First-principles data

According to HSE06 with spin–orbit coupling, holes in alpha-Mg3Bi2 has a thermopower at 900 K for a doping level of 1e+18 cm⁻³ of -76 uV/K, a thermopower at 900 K for a doping level of 1e+19 cm⁻³ of -74 uV/K, a thermopower at 900 K for a doping level of 1e+20 cm⁻³ of -60 uV/K and a thermopower at 900 K for a doping level of 1e+21 cm⁻³ of 58 uV/K. At the r2SCAN+rVV10 level, Ca2PaPuAs4 (P2/m) shows a μ_0M of 0.28 T and a spin polarisation P(E_F) of 99 %. According to r2SCAN, the 99Ru Mössbauer spectrum of manganese cobalt ruthenium antimonide (MnCoRuSb) (F-43m) has a Ru Mössbauer shift δ (w.r.t. Ru metal) of -0.50 mm/s and a ruthenium nuclear quadrupole coupling e²Qq of 0.00 mm/s. According to r2SCAN, zirconium manganese germanide (Zr3Mn4Ge4) (Immm) has a C44 of 73.7 GPa, a C55 of 80.5 GPa and a C66 of 99.0 GPa. At the PBEsol level, ordered Cd0.25Zn0.75Se0.5S0.25Te0.25 (Cm) shows an E_form of -0.55 eV atom⁻¹. According to r2SCAN+rVV10, Ta2Sb2S7 (Imm2) has a max. phonon frequency of 404 cm⁻¹, an arithmetic mean of the phonon frequencies of 218 cm⁻¹, a Debye characteristic temperature from the first moment of the phonon spectrum of 419 K, a widest gap in the phonon density of states of 35 cm⁻¹, a zero-point vibrational energy (ZPVE) of 40.6 meV/atom and a specific heat at constant volume at 298 K of 0.296 kJ/(kg K). At the r2SCAN level, intermetallic Nb7Mo (I4/mmm) shows a bulk modulus B_0 of 184 GPa. At the r2SCAN+rVV10 with HSE06 band edges level, a F-on-Se substitution in AgCuGa2Te2Se2 (C2) shows an E(+/-) - E_VBM of 0.72 eV and an E_CBM - E(+/-) of 0.47 eV. At the PBEsol with spin–orbit coupling level, HfTi3N4 (Cmmm) shows a Δ_SC of 1.4 meV, a relative variation of the superconducting energy gap Δ of 41 %, a London penetration depth λ_L of 36 nm, a SC coherence length (ξ) of 60 nm, a γ (with electron-phonon mass enhancement) of 13 mJ/(K² mol of formula units) and a N(E_F) for both spins of 0.40 per eV per atom. According to r2SCAN, Mg6Rh5In (Immm) has a Fermi-level density of states of 0.24 per eV per atom. At the r2SCAN level, TmPtGa (Pnma) (remark: metallic, and in good metals electrons carry most of the heat) shows a ratio of bulk to shear moduli (K/G) of 3.57, a longitudinal elastic wave velocity (v_l) of 3.74 km s⁻¹, a shear-wave speed c_s of 1.69 km s⁻¹, an average speed of sound of 1.90 km s⁻¹, a Debye temp. of 213 K and a minimum phonon thermal conductivity of 0.56 W/mK. At the an independent-particle absorption spectrum (r2SCAN, shifted to HSE06's gap) level, barium tungsten oxide (Ba3W2O9) (R-3c) shows a calculated energy of the absorption threshold above the fundamental gap of 0.19 eV, a Δn at 589 nm of 0.111 and a refractive index n (λ = 589 nm) of 2.06. At the r2SCAN level, intermetallic Gd3Cu5 (Cmcm) shows a calculated band gap of 0.00 eV. According to r2SCAN+rVV10, titanium telluride (TiTe3) (Cmcm) has a titanium electric field gradient (V_zz) of 0.97 ×10²¹ V/m², an EFG asymmetry (Ti) of 0.16, an absolute value of the nuclear quadrupole coupling constant of titanium of 5.78 MHz and a maximum titanium nuclear quadrupole resonance (NQR) frequency of 1.23 MHz. According to HSE06 with spin–orbit coupling, Si0.03125Ge0.875Sn0.09375/Ge on Ge(001) has a conduction-band offset (Ge minus Si0.03125Ge0.875Sn0.09375) of 0.041 eV, a valence-band offset (Si0.03125Ge0.875Sn0.09375 minus Ge) of 0.182 eV, a calculated bandgap of Si0.03125Ge0.875Sn0.09375 of 0.492 eV and a calculated bandgap of Ge of 0.716 eV. According to PBEsol, LaCuGa3 (I4mm) has an electronic DOS in a window of about ±0.2 eV centered on the Fermi energy of 0.303 states/eV per atom.